Simulation summary

We ran r2SCAN+DMFT at 600 K with a fixed double counting on V9Fe4B2 (Cmmm) (double counting: fixed, bands: r2scan, kelvin: 600) and found that its electronic heat capacity coefficient by DMFT is 78 mJ/(mol K²).